compound  space group  method  states at the Fermi level [per eV per atom]
orthorhombic Pt<sub>5</sub>Zn<sub>2</sub>Al intermetallic  Pbam  r2SCAN  0.38
monoclinic AuSe (gold selenide)  C2/c  r2SCAN  0.26
orthorhombic Sn<sub>3</sub>S (tin sulfide)  Pmm2  r²SCAN+rVV10  0.34
trigonal CuZnSe<sub>2</sub> (copper zinc selenide)  P3m1  r2SCAN  0.46
tetragonal SrPt<sub>4</sub>Ga<sub>2</sub> intermetallic  P4<sub>2</sub>/mnm  r2SCAN  0.38
La3Ni4Ge2  C2/m  r2SCAN  0.77
tetragonal MgIr<sub>5</sub>Al<sub>4</sub> intermetallic  P4/mmm  r2SCAN  0.12
orthorhombic Sc<sub>6</sub>Ir<sub>5</sub>Cu intermetallic  Immm  r2SCAN  0.39
orthorhombic RhIrZn<sub>6</sub> intermetallic  Pmm2  r2SCAN  0.35
tetragonal Al<sub>2</sub>Cu<sub>9</sub>Nd  #141  r2SCAN  0.50
triclinic Ta<sub>4</sub>Nb<sub>7</sub> intermetallic  P-1  r2SCAN  1.33
monoclinic Sc<sub>3</sub>Ag<sub>2</sub>Ga<sub>4</sub> intermetallic  C2/m  r2SCAN  0.54
tetragonal CaIr<sub>2</sub>ZnSi (calcium iridium zinc silicide)  P4/nmm  r2SCAN  0.23
tetragonal FeRuRh<sub>6</sub> intermetallic  P4/mmm  r2SCAN  0.83
Gd2HfN3  P-3m1  r2SCAN  0.18
monoclinic LiBi<sub>2</sub>PtO<sub>6</sub> (lithium bismuth platinum oxide)  P2<sub>1</sub>/c  r2SCAN  0.42
monoclinic MgPt<sub>2</sub>Au<sub>8</sub> intermetallic  C2/m  r2SCAN  0.34
monoclinic In<sub>2</sub>GaSnSe<sub>6</sub> (indium gallium tin selenide)  C2/c  r²SCAN+rVV10  0.17
TiFe4Sn  F-43m  r2SCAN  0.36
trigonal Nb<sub>2</sub>VSe<sub>2</sub>S<sub>4</sub>  P3m1  r²SCAN+rVV10  0.32
trigonal Rb<sub>3</sub>Cu<sub>2</sub>VCl<sub>9</sub> (rubidium copper vanadium chloride)  P-3m1  r²SCAN+U+rVV10  0.16
monoclinic ZnFe<sub>3</sub>B<sub>2</sub>  #12  r2SCAN  0.42
monoclinic Sr<sub>2</sub>GaGeAs  P2<sub>1</sub>/m  r²SCAN+rVV10  0.014
Ca2MgCu2  C2/c  r2SCAN  0.53